When tetragonal Co4Pd [#87] is calculated with r2SCAN+rVV10, the largest site-resolved magnetic moment is 2.02 Bohr magnetons, the magnetisation μ0M is 1.58 T, the absolute spin polarisation at the Fermi level is 71 % and the energy of the lowest non-ferromagnetic order relative to the ferromagnetic state is 220 meV per magnetic atom.
We ran GGA-PBE on cubic boron antimonide and found that its ΔHf is 0.37 eV per atom.